First-principles data

With DFT-r2SCAN, we obtain for hexagonal Ga1 Mn4 Sb1 in P-6m2, #187 a cell volume (6 atoms) of 95.82 Å³ and a volume per atom of 15.97 Å³.
With r2SCAN+U, we obtain for monoclinic La2 O6 Ru1 V1 in P21/c, #14 a cell volume (Z = 2) of 246.8 Å³ and a volume per atom of 12.34 Å³.
Calculations on monoclinic Al2 Cu1 in C2/m, #12 with EAM (force field) (remark: doubtful: it relaxed to a cell whose proportions differ from the given one's by over 8%) yield a cell volume of 182.1 Å³, a number of formula units Z of 4 and a volume per atom of 15.18 Å³.
With r2SCAN+rVV10, we obtain for orthorhombic Nb2 P3 Ta1 in Imm2, #44 a cell volume (24 atoms) of 379.2 Å³ and a volume per atom of 15.80 Å³.
Calculations on rhombohedral C8 S5 Zr12 in R3m, #160 with DFT-r2SCAN yield a cell volume (hexagonal axes) of 1154 Å³, a number of atoms in the cell of 75 and a volume per atom of 15.39 Å³.
With PET-OMat-S (machine-learned potential), we obtain for monoclinic Cu2 In1 Te4 Y1 in P2/m, #10 a cell volume (8 atoms) of 226.9 Å³.
Calculations on V2AlC MAX phase in P63/mmc with r2SCAN+rVV10 yield a cell volume of 94.00 Å³ and a number of formula units Z of 2.
With MACE-MPA-0 (machine-learned potential), we obtain for monoclinic Ag2 Cd2 Ga1 In1 in Pm, #6 a cell volume of 123.7 Å³ and a number of formula units Z of 1.
With DFT-r2SCAN, we obtain for rhombohedral Ni1 Pt1 in R-3m, #166 a cell volume (hexagonal axes) of 80.29 Å³ and a number of atoms in the cell of 6.
Calculations on rhombohedral caesium germanium iodide in R3m, #160 with rev-vdW-DF2 yield a cell volume (hexagonal axes) of 633.6 Å³ and a number of formula units Z of 3.
With GFN1-xTB (tight binding), we obtain for Ti3S3Se2Te in P3m1 (remark: doubtful: it relaxed to a cell whose proportions differ from the given one's by over 8%) a cell volume (Z = 1) of 161.1 Å³.
Calculations on orthorhombic Au1 I4 Li3 in Amm2, #38 with DFT-PBEsol yield a cell volume (16 atoms) of 508.1 Å³ and a volume per atom of 31.75 Å³.
Calculations on α-MoSi2 in I4/mmm with DFT-PBEsol yield a cell volume of 79.49 Å³, a number of atoms in the cell of 6 and a volume per atom of 13.25 Å³.
Calculations on orthorhombic Al3 B2 N4 P1 in Imm2, #44 with DFT-PBEsol yield a cell volume of 193.5 Å³, a number of formula units Z of 2 and a volume per atom of 9.677 Å³.
With DFT-r2SCAN, we obtain for tetragonal ordered BaGe0.5Si0.5P2 in I-4, #82 a cell volume of 405.1 Å³ and a number of atoms in the cell of 16.
Calculations on tetragonal Al1 Ir7 in P4/mmm, #123 with DFT-r2SCAN yield a cell volume of 112.7 Å³ and a number of formula units Z of 1.
Calculations on tetragonal Be2 S3 Zn1 in I-4, #82 with r2SCAN+rVV10 yield a cell volume (Z = 8) of 762.2 Å³.
With DFT-r2SCAN, we obtain for orthorhombic Ge1 Mg1 Yb1 in Pnma, #62 a cell volume (Z = 4) of 267.5 Å³.
With DFT-PBEsol, we obtain for trigonal Ga1 In1 N1 Sb1 in P3m1, #156 a cell volume (4 atoms) of 85.67 Å³.
With DFT-PBEsol, we obtain for orthorhombic Al2 Co1 Cu1 in Cmme, #67 a cell volume (16 atoms) of 193.9 Å³.
With PET-OMAD-S (machine-learned potential), we obtain for In2GaN3 in P-3m1 a cell volume of 69.21 Å³ and a number of atoms in the cell of 6.
Calculations on cubic elemental bromine in I-43m, #217 with r2SCAN+D3(BJ) yield a cell volume (16 atoms) of 891.5 Å³.
With DFT-HSE06, we obtain for rhombohedral Al1 Ga1 In1 O6 Sc1 in R3, #146 (remark: doubtful: the cell isn't fully relaxed) a cell volume (hexagonal axes, Z = 3) of 309.1 Å³.
Calculations on tetragonal Al1 Zr2 in I4/mcm, #140 with DFT (LDA) yield a cell volume of 238.6 Å³, a number of formula units Z of 4 and a volume per atom of 19.89 Å³.
With PET-OMAD-S (machine-learned potential), we obtain for alpha-PbO2-type GeO2 in Pbcn a cell volume (12 atoms) of 110.7 Å³.
Calculations on tetragonal Li2 Mg1 Nb2 O7 in I4/mmm, #139 with r2SCAN+rVV10 yield a cell volume of 272.5 Å³ and a number of atoms in the cell of 24.
With DFT-r2SCAN, we obtain for Heusler ZrNi2Ga in Fm-3m, #225 a cell volume (Z = 4) of 222.9 Å³.
With DFT-PBEsol, we obtain for monoclinic ordered Ti0.5Zr0.5N in C2/m, #12 a cell volume of 254.4 Å³ and a number of atoms in the cell of 24.
Calculations on TbNbC2 in R-3m with DFT-r2SCAN yield a cell volume (hexagonal axes, Z = 3) of 160.3 Å³.
With r2SCANh, we obtain for triclinic Ag8 Be1 Cd3 Ga8 S32 Zn12 in P1, #1 a cell volume of 1335 Å³, a number of formula units Z of 1 and a volume per atom of 20.86 Å³.
Calculations on cubic sodium hexafluoroantimonate(V) in Fm-3m, #225 with r2SCAN+SOC yield a cell volume (32 atoms) of 564.4 Å³.
With DFT-r2SCAN, we obtain for TiSn7O16 in Immm a cell volume of 570.2 Å³ and a number of atoms in the cell of 48.